{"formula": "CdRuYH6", "sg": "No. 160", "xc": "r2SCAN", "unit cell volume (hexagonal axes, 27 atoms) [Å³]": 259.5, "volume per atom [Å³]": 9.610}
{"formula": "FeMn", "sg": "No. 123", "xc": "PBEsol", "unit cell volume (Z = 1) [Å³]": 20.18, "volume per atom [Å³]": 10.09}
{"formula": "Sn4Pd4CoZr4", "sg": "No. 215", "xc": "r2SCAN", "unit cell volume [Å³]": 261.8, "number of formula units Z": 1, "volume per atom [Å³]": 20.14}
{"formula": "CoScC2", "sg": "No. 129", "xc": "HISS", "unit cell volume [Å³]": 78.12, "number of atoms in the cell": 8}
{"formula": "Zn2Mn9Nb2Ti5", "sg": "No. 5", "xc": "r2SCAN", "unit cell volume [Å³]": 544.7, "number of atoms in the cell": 36}
{"formula": "SnSrO3", "sg": "No. 167", "xc": "PET-OMat-S+D3(BJ) (machine-learned potential)", "unit cell volume (hexagonal axes) [Å³]": 405.8, "number of formula units Z": 6}
{"formula": "Nb3KO8", "sg": "No. 63", "xc": "r²SCAN+rVV10", "unit cell volume [Å³]": 714.7, "number of formula units Z": 4}
{"formula": "CuAu5Se3", "sg": "P21/m", "xc": "r²SCAN+rVV10", "unit cell volume (72 atoms) [Å³]": 1485}
{"formula": "K2Ce(PO4)2", "sg": "I41/amd", "xc": "BEEF-vdW", "unit cell volume [Å³]": 868.4, "number of atoms in the cell": 52}
{"formula": "ScAgFr2Br2Cl4", "sg": "No. 139", "xc": "r2SCAN", "unit cell volume [Å³]": 618.8, "number of formula units Z": 2}
{"formula": "Na2Li2Cr3F12", "sg": "P42/n", "xc": "r²SCAN+U", "unit cell volume (38 atoms) [Å³]": 427.5}
{"formula": "Bi2Eu3S4F4", "sg": "No. 139", "xc": "r²SCAN+D3(BJ)", "unit cell volume [Å³]": 525.1, "number of atoms in the cell": 26}
{"formula": "NaAgSc2Te2Se2", "sg": "P4/mmm", "xc": "r2SCAN", "unit cell volume (8 atoms) [Å³]": 192.1}
{"formula": "AuRbCs4O2S", "sg": "No. 123", "xc": "SevenNet-0 (machine-learned potential)", "unit cell volume (9 atoms) [Å³]": 333.6, "volume per atom [Å³]": 37.07}
{"formula": "corundum-type In2O3", "sg": "R-3c", "xc": "MACE-MPA-0 (machine-learned potential)", "unit cell volume (hexagonal axes, 30 atoms) [Å³]": 397.1}
{"formula": "Sb2Se3", "sg": "No. 12", "xc": "PET-OMAD-S+D3(BJ) (machine-learned potential)", "unit cell volume (20 atoms) [Å³]": 485.1, "volume per atom [Å³]": 24.26}
{"formula": "BaFe2P4O14", "sg": "No. 2", "xc": "HSE06", "unit cell volume [Å³]": 287.1, "number of atoms in the cell": 21}
{"formula": "Pt4HfS4Se6", "sg": "No. 12", "xc": "r²SCAN+D3(BJ)", "unit cell volume (Z = 2) [Å³]": 637.3}
{"formula": "InSb2S4Cl", "sg": "No. 12", "xc": "vdW-DF2", "unit cell volume (32 atoms) [Å³]": 880.6}
{"formula": "InSe2", "sg": "No. 12", "xc": "r²SCAN+rVV10", "unit cell volume (Z = 4) [Å³]": 313.3, "volume per atom [Å³]": 26.11}
{"formula": "Zr3O", "sg": "No. 182", "xc": "r2SCAN", "unit cell volume (Z = 2) [Å³]": 143.7}
{"formula": "GaFrH3", "sg": "No. 12", "xc": "r2SCAN", "unit cell volume (20 atoms) [Å³]": 415.2}
{"formula": "orthorhombic RuB2", "xc": "optB88-vdW", "unit cell volume [Å³]": 54.87, "number of formula units Z": 2}
{"formula": "HfBaAs2O8", "sg": "No. 12", "xc": "HSE06", "unit cell volume (24 atoms) [Å³]": 387.1}
{"formula": "In4N3P", "sg": "No. 8", "xc": "GFN1-xTB (tight binding)", "unit cell volume (32 atoms) [Å³]": 627.8}
{"formula": "chalcopyrite MgSiN2", "sg": "I-42d", "xc": "r2SCAN", "unit cell volume (16 atoms) [Å³]": 169.0, "volume per atom [Å³]": 10.56}
{"formula": "In3Ga3S2Se4", "sg": "Cm", "xc": "rev-vdW-DF2", "unit cell volume (Z = 2) [Å³]": 634.8, "volume per atom [Å³]": 26.45}
{"formula": "Be", "sg": "No. 166", "xc": "r²SCAN+rVV10", "unit cell volume (hexagonal axes, 15 atoms) [Å³]": 118.5}
{"formula": "AlTaMg2B8", "sg": "No. 191", "xc": "r2SCAN", "unit cell volume (12 atoms) [Å³]": 109.6, "volume per atom [Å³]": 9.130}
{"formula": "NaAgAu2Se2", "sg": "C2/m", "xc": "PBEsol", "unit cell volume [Å³]": 303.2, "number of formula units Z": 2}
{"formula": "In3P2As", "sg": "No. 156", "xc": "SevenNet-0 (machine-learned potential)", "unit cell volume [Å³]": 327.9, "number of formula units Z": 2}
{"formula": "GeH4", "sg": "No. 63", "xc": "PBEsol", "unit cell volume [Å³]": 158.2, "number of atoms in the cell": 20, "volume per atom [Å³]": 7.908}